First-principles data

[r²SCAN] FrLuO₂ [P6₃/mmc, no. 194]: electron density of states mass = 1.1 m_e, effective density of conduction states at 300 K = 2.9e+19 per cm³, distance to the next conduction band = 0.28 eV, hole mass = 1.2 m_e, hole density of states mass = 1.4 m_e, effective density of valence states at 300 K = 4.2e+19 per cm³
[r²SCAN] La₂(CN₂)NCl [Cmmm, no. 65]: electron density of states mass = 1.1 m_e, effective density of conduction states at 300 K = 2.7e+19 per cm³, distance to the next conduction band = 0.60 eV, hole mass = 1.5 m_e, hole density of states mass = 1.7 m_e, effective density of valence states at 300 K = 5.6e+19 per cm³
[r²SCAN] Y₃AlO₆ [R-3, no. 148]: electron density of states mass = 4.3 m_e, effective density of conduction states at 300 K = 2.2e+20 per cm³, distance to the next conduction band = 0.09 eV, hole mass = 2.3 m_e, hole density of states mass = 6.0 m_e, effective density of valence states at 300 K = 3.7e+20 per cm³
[r²SCAN+U+rVV10] Mn₂GeCl₆ [C2/m, no. 12]: electron density of states mass = 5.7 m_e, effective density of conduction states at 300 K = 3.4e+20 per cm³, distance to the next conduction band of its spin = 0.00 eV, hole mass = 3.2 m_e, hole density of states mass = 10 m_e, effective density of valence states at 300 K = 8.2e+20 per cm³
[r²SCAN+rVV10] Rb₆BrF₅ [C2/m, no. 12]: electron density of states mass = 0.46 m_e, effective density of conduction states at 300 K = 7.8e+18 per cm³, distance to the next conduction band = 2.20 eV, hole mass = 7.7 m_e, hole density of states mass = 14 m_e, effective density of valence states at 300 K = 1.3e+21 per cm³
[r²SCAN+rVV10] K₂TlI₃ [Immm, no. 71]: electron density of states mass = 1.6 m_e, effective density of conduction states at 300 K = 4.9e+19 per cm³, distance to the next conduction band = 0.05 eV, hole mass = 0.94 m_e, hole density of states mass = 5.0 m_e, effective density of valence states at 300 K = 2.8e+20 per cm³
[r²SCAN+rVV10] KNaHg₂Br₆ [R-3, no. 148]: electron density of states mass = 0.54 m_e, effective density of conduction states at 300 K = 9.9e+18 per cm³, distance to the next conduction band = 0.71 eV, hole mass = 2.4 m_e, hole density of states mass = 4.6 m_e, effective density of valence states at 300 K = 2.4e+20 per cm³
[r²SCAN+U+rVV10] VCl2F2 [P2/c]: electron density of states mass = 6.2 m_e, effective density of conduction states at 300 K = 3.9e+20 per cm³, distance to the next conduction band of its spin = 0.00 eV, distance to the conduction bottom of the other spin = 0.90 eV, hole mass = 3.8 m_e, hole density of states mass = 3.9 m_e